DFT results

We ran r2SCAN+rVV10 on a silver interstitial (Ag_i) in trigonal Mg4In4SiTe12 (P3) (remark: may include the filling of a band) and found that its binding energy of one added Ag atom is -0.91 eV.